DFT results

Task: estimate the DFT-r2SCAN result for Hf$_2$ClF$_7$ (Pm).
Answer: high-frequency dielectric constant 2.47

Q: What does DFT-r2SCAN give for LuAc$_2$AlO$_6$ (Fm-3m)?
A: The high-frequency dielectric constant is 4.41, the lowest zone-center optical phonon frequency is -176 cm⁻¹ and the top of the phonon spectrum at Γ with the LO–TO correction applied is 776 cm⁻¹.

Q: What does DFT-r2SCAN give for Na$_3$Y(BO$_3$)$_2$ (P2$_1$/c)?
A: The high-frequency dielectric constant is 2.64, the lowest zone-center optical phonon frequency is 64 cm⁻¹, the top of the phonon spectrum at Γ with the LO–TO correction applied is 1419 cm⁻¹ and the average frequency of the IR-active modes is 116 cm⁻¹.

Task: estimate the DFT-r2SCAN result for NaNbBr$_3$Cl$_5$ (P1).
Answer: high-frequency dielectric constant 4.02

Task: estimate the DFT-r2SCAN result for Y2Si2O(P2O7)3 (R-3c).
Answer: high-frequency dielectric constant 2.39, lowest zone-center optical phonon frequency 43 cm⁻¹ and top of the phonon spectrum at Γ with the LO–TO correction applied 1309 cm⁻¹

Q: What does DFT-r2SCAN give for BaICl (Pnma)?
A: The high-frequency dielectric constant is 3.71.

Task: estimate the DFT-r2SCAN result for Mg(SCN)2 (P21/c).
Answer: high-frequency dielectric constant 3.36, lowest zone-center optical phonon frequency 43 cm⁻¹ and top of the phonon spectrum at Γ with the LO–TO correction applied 2127 cm⁻¹

Q: What does DFT-r2SCAN give for Ba$_5$O$_4$(O$_2$) (I4mm)?
A: The high-frequency dielectric constant is 3.80, the lowest zone-center optical phonon frequency is 37 cm⁻¹, the top of the phonon spectrum at Γ with the LO–TO correction applied is 913 cm⁻¹ and the average frequency of the IR-active modes is 128 cm⁻¹.

Task: estimate the DFT-r2SCAN result for Ba$_7$B$_{16}$O$_{31}$ (C2).
Answer: high-frequency dielectric constant 2.64, lowest zone-center optical phonon frequency 12 cm⁻¹ and top of the phonon spectrum at Γ with the LO–TO correction applied 1566 cm⁻¹

Task: estimate the DFT-r2SCAN result for Na$_2$WO$_4$ (C2/c).
Answer: high-frequency dielectric constant 3.23, lowest zone-center optical phonon frequency 65 cm⁻¹ and top of the phonon spectrum at Γ with the LO–TO correction applied 920 cm⁻¹

Task: estimate the DFT-r2SCAN result for SrZrO3 (P4mm).
Answer: high-frequency dielectric constant 4.16, lowest optical phonon frequency 57 cm⁻¹, top of the phonon spectrum at Γ with the LO–TO correction applied 760 cm⁻¹, maximum refractive index n over all polarization directions 2.04 and largest principal value of Z*(Zr) 5.81 e

Task: estimate the DFT-r2SCAN result for Sr3CaHfO6 (R-3c).
Answer: high-frequency dielectric constant 3.66, lowest zone-center optical phonon frequency 93 cm⁻¹ and top of the phonon spectrum at Γ with the LO–TO correction applied 653 cm⁻¹